Ru4NbHf3 (space group Pmmm)
functional: r2SCAN
E_form: -0.7 eV/atom